DFT results

[r²SCAN+rVV10] C2/m Ni3Sn4(20-1) on P63/mcm Zr5Al3C(0001): shortest distance across = 2.28 Å
[r²SCAN+rVV10] ScGe(010)/BaSrTi2O6(110) [perovskite (100)]: shortest distance across = 2.15 Å, interface dipole = -1.12 eV
[r²SCAN+rVV10] I4/mmm In(101) on P42/mnm GeO2(100), fit 2: shortest distance across = 2.48 Å, interface dipole = -1.53 eV
[r²SCAN+rVV10] Im-3m Cr(100) on I4/mcm KN3(001): shortest distance across = 1.96 Å, interface dipole = 0.05 eV
[r²SCAN+rVV10] PtSb(10-10)/Cu2ZnSiTe4(001): shortest distance across = 2.61 Å, interface dipole = 0.12 eV
[r²SCAN+rVV10] F-43m YNiBi(110) on Fd-3m C(110): shortest distance across = 2.06 Å
[r²SCAN+rVV10] Ta(110)/BeO2H2(101), lattice match 2: shortest distance across = 1.97 Å, interface dipole = 1.66 eV
[r²SCAN+rVV10] rock-salt NbN(100)/TaN(11-20) [P-62m]: shortest distance across = 2.03 Å
[r²SCAN+rVV10] VN(100)/AgCuS(010): shortest distance across = 2.45 Å, interface dipole = -1.32 eV
[r²SCAN+rVV10] YGe3(010)/Ta(110): shortest distance across = 2.65 Å
[r²SCAN+rVV10] F-43m GaAs(100) on F-43m BeTe(100), fit 2: shortest distance across = 2.25 Å
[r²SCAN+rVV10] Pm-3m ThRh3(111) on C2/c SnNb2O6(100): shortest distance across = 2.43 Å, interface dipole = 0.18 eV
[r²SCAN+rVV10] C2/m TaSb2(10-1) on F-43m BeS(110): shortest distance across = 3.11 Å, interface dipole = -0.07 eV
[r²SCAN+rVV10] trigonal GeO2(10-11)/Ba4Sb2O(001): shortest distance across = 2.16 Å
[r²SCAN+rVV10] Ag(111)/AgAlTe2(101): shortest distance across = 2.72 Å, interface dipole = 0.0306 eV
[r²SCAN+rVV10] C2/m CoGe(001) on Im-3m W(110): shortest distance across = 2.24 Å